DFT results

| formula | space group | method | result | expt. |
|---|---|---|---|---|
| bradleyite (Na3Mg(CO3)(PO4)) | - | DFT-r2SCAN | convex hull distance ΔE_hull 0.0 meV/atom; atomization energy per atom 5.10 eV atom⁻¹; calculated density 2.77 g cm⁻³ | density = 2.72 g/cm³ (bradleyite, 293 K) |
| NaMnGeF5 | C2/c, no. 15 | r2SCAN+U | convex hull distance ΔE_hull 172 meV/atom; calculated density 3.34 g cm⁻³ | - |